Calculations on Sn-119 Moessbauer spectrometry of K$_2$SnHBr$_5$ (Cmc2$_1$) with r²SCAN+rVV10 yield a Sn isomer shift relative to CaSnO$_3$ or SnO$_2$ of 4.23 mm/s, a Mössbauer quadrupole splitting of tin of 0.60 mm/s, an EFG tensor eigenvalue V$_{zz}$ for Sn of -7.17 ×10²¹ V/m² and an EFG asymmetry parameter η at the Sn site of 0.28.
Calculations on Sn-119 Moessbauer spectrometry of TmCuSn (P6$_3$/mmc) with DFT-r2SCAN yield a Sn isomer shift relative to CaSnO$_3$ or SnO$_2$ of 1.62 mm/s, a Mössbauer quadrupole splitting of tin of -0.36 mm/s, an EFG tensor eigenvalue V$_{zz}$ for Sn of 4.34 ×10²¹ V/m² and an EFG asymmetry parameter η at the Sn site of 0.00.
Calculations on Sn-119 Moessbauer spectrometry of Sr$_4$Au$_3$Sn (Pmm2) with DFT-r2SCAN yield a Sn isomer shift relative to CaSnO$_3$ or SnO$_2$ of 2.07 mm/s, a Mössbauer quadrupole splitting of tin of -0.53 mm/s, an EFG tensor eigenvalue V$_{zz}$ for Sn of 6.16 ×10²¹ V/m² and an EFG asymmetry parameter η at the Sn site of 0.47.
Calculations on Sn-119 Moessbauer spectrometry of BaSnS$_2$ (Pnma) with r²SCAN+rVV10 yield a Sn isomer shift relative to CaSnO$_3$ or SnO$_2$ of 3.09 mm/s, a Mössbauer quadrupole splitting of tin of 1.37 mm/s, an EFG tensor eigenvalue V$_{zz}$ for Sn of -16.4 ×10²¹ V/m² and an EFG asymmetry parameter η at the Sn site of 0.24.
Calculations on the 119Sn Mössbauer spectrum of NbSnSb (Fddd) with DFT-r2SCAN yield a Sn isomer shift relative to CaSnO$_3$ or SnO$_2$ of 2.09 mm/s, a Mössbauer quadrupole splitting of tin of 2.06 mm/s, an EFG tensor eigenvalue V$_{zz}$ for Sn of -24.3 ×10²¹ V/m² and an EFG asymmetry parameter η at the Sn site of 0.36.
With DFT-r2SCAN, we obtain for Sn-119 Moessbauer spectrometry of ZrTaSn (I4/mmm) a Sn isomer shift relative to CaSnO$_3$ or SnO$_2$ of 1.62 mm/s, a Mössbauer quadrupole splitting of tin of 0.25 mm/s, an EFG tensor eigenvalue V$_{zz}$ for Sn of -3.07 ×10²¹ V/m² and an EFG asymmetry parameter η at the Sn site of 0.00.
Calculations on Sn-119 Moessbauer spectrometry of Mg$_3$Sn (P6$_3$/mmc) with DFT-r2SCAN yield a Sn isomer shift relative to CaSnO$_3$ or SnO$_2$ of 2.10 mm/s, a Mössbauer quadrupole splitting of tin of -0.16 mm/s, an EFG tensor eigenvalue V$_{zz}$ for Sn of 1.93 ×10²¹ V/m² and an EFG asymmetry parameter η at the Sn site of 0.00.
Calculations on Sn-119 Moessbauer spectrometry of CaPd$_5$Sn (P4/mmm) with DFT-r2SCAN yield a Sn isomer shift relative to CaSnO$_3$ or SnO$_2$ of 1.62 mm/s, a Mössbauer quadrupole splitting of tin of 0.45 mm/s, an EFG tensor eigenvalue V$_{zz}$ for Sn of -5.38 ×10²¹ V/m² and an EFG asymmetry parameter η at the Sn site of 0.00.
With DFT-r2SCAN, we obtain for Sn-119 Moessbauer spectrometry of Zr$_3$SnS (Pnma) a Sn isomer shift relative to CaSnO$_3$ or SnO$_2$ of 1.66 mm/s, a Mössbauer quadrupole splitting of tin of 0.43 mm/s, an EFG tensor eigenvalue V$_{zz}$ for Sn of -5.16 ×10²¹ V/m² and an EFG asymmetry parameter η at the Sn site of 0.01.
Calculations on the 119Sn Mössbauer spectrum of K2Ti2Sn2O7 (P-3m1) with DFT-r2SCAN yield a Sn isomer shift relative to CaSnO$_3$ or SnO$_2$ of 2.53 mm/s, a Mössbauer quadrupole splitting of tin of 2.15 mm/s, an EFG tensor eigenvalue V$_{zz}$ for Sn of -25.9 ×10²¹ V/m² and an EFG asymmetry parameter η at the Sn site of 0.00.